Calculated properties

Sc3Sb2Te, film, in (010) orientation,, about 12 Å thick ({110} on the underlying cubic axes), with Nb for the outermost Sb / optB88-vdW / density of states within about 0.2 eV of the Fermi level: 1.460 states/eV per atom
CaCu2As2 in P4/nmm, (100) surface, 6.2 Å film / r2SCAN+SOC / density of states within about 0.2 eV of the Fermi level: 0.521 states/eV per atom